DFT results

At the HSE06 with spin-orbit coupling where it matters, at 300 K level, Tl2Ge2O5 (C2) (carriers: electrons) shows a density-of-states mass of the electrons in HSE06 of 1.19 mₑ.

According to HSE06 with spin-orbit coupling where it matters, at 300 K, CaGa₂Sb₂O₇ (R32) has a density-of-states mass of the electrons in HSE06 of 3.40 mₑ.